Computed values

With DFT-r2SCAN, we obtain for TlAgZrF6 (P312) an electron band mass of 0.79 m_e.
Calculations on La<sub>4</sub>IrSn (P2<sub>1</sub>/m, monoclinic) with DFT-r2SCAN yield a plasma frequency of 1.56 eV, a r.m.s. Fermi speed of 2.13 ×10⁵ m/s, a λ × ρ<sub>0</sub> of 46.6 ×10⁻¹⁶ Ω m², a ħω_p,min of 1.45 eV, a maximum Drude plasma frequency of 1.76 eV and a best-axis ρλ of 38.2 ×10⁻¹⁶ Ω m².